At the r2SCAN+rVV10 level, Nb20 S41 Sc4 (R3m, #160) shows an exfoliation energy of 16.4 meV Å⁻².
At the r2SCAN+U+rVV10 level, Mn5O6(TeO3)2 (P-1) shows an exfoliation energy of 42.4 meV Å⁻² and an exfoliation energy without dispersion correction of 25.8 meV Å⁻².
At the r2SCAN+rVV10 level, Nb2Se3 (P3m1) shows an exfoliation energy of 24.7 meV Å⁻², an exfoliation energy per atom of 51 meV per atom, a single-layer electronic density of states at the Fermi energy of 0.38 per eV per atom, a vacuum level shift ΔE_vac across the layer of 0.19 eV and a single-layer total magnetization of 0.29 μB per formula unit.
At the r2SCAN+rVV10 level, Br1 F1 H1 La1 (R-3m, #166) shows an exfoliation energy of 13.2 meV Å⁻², an exfoliation energy per atom of 23 meV per atom, an ionization potential (IP) of the isolated layer of 7.89 eV and an electron affinity of the monolayer of 3.51 eV.